Calculated properties

## ordered Ba0.8Sr0.2Te (space group I4/mmm)
r2SCAN+rVV10 and r2SCAN results
hole Fröhlich parameter αh: 2.08
polaronic binding energy of a hole: 38 meV
h⁺ polaron eff. mass: 0.99 m0
average LO phonon energy: 18 meV

## Y2SiO4S (space group Pbcm)
r2SCAN meta-GGA results
hole Fröhlich parameter αh: 3.45
polaronic binding energy of a hole: 194 meV
average LO phonon energy: 53 meV

## Sr3Ge2As4 (space group P21/c)
r2SCAN+rVV10 and r2SCAN results
hole Fröhlich parameter αh: 0.899
polaronic binding energy of a hole: 21 meV
h⁺ polaron eff. mass: 0.90 m0
average LO phonon energy: 23 meV